Calculated properties

* Ti₄CoNiP₂ (titanium cobalt nickel phosphide) (space group Pm): DFT (r2SCAN) resistivity times mean free path along worst axis 27.8 ×10⁻¹⁶ Ω m²
* Ca₃Zn intermetallic (space group P4/mmm): SevenNet-l3i5 (machine-learned potential) shear modulus (Hill average) 11.55 GPa, Young's modulus (Hill average) 29.28 GPa, elastic constant C11 38.44 GPa, elastic constant C12 11.16 GPa, elastic constant C13 14.17 GPa, elastic constant C33 32.68 GPa
* Ru₂TiSi (ruthenium titanium silicide) (space group P4/mmm): DFT (r2SCAN) permittivity at 633 nm (ε1) 22, permittivity at 633 nm (ε2) 22
* orthorhombic perovskite calcium titanate, neutral missing Ca atom (VCa), Ca-rich: DFT (r2SCAN) change of net moment 0.0 μB
* KYNi₆O₈ (potassium yttrium nickel oxide) (space group R3̄): PBE+U largest spin moment on one atom 1.750 μB
* AsSeTl₅ (space group P2₁/m): r2SCAN+rVV10 nearest neighbours (Tl–As) 2.94 Å, nearest neighbours (Tl–Se) 2.98 Å
* Mg₂Al₃GaO₈ (magnesium aluminum gallium oxide) (space group R3̄m): DFT (PBEsol) mean electron effective mass 0.35 electron masses
* nickel germanide (space group P4/nmm), (001) surface, 19.2 Å film: DFT (r2SCAN) (remark: doubtful) density of states within about 0.2 eV of the Fermi level 0.474 states/eV per atom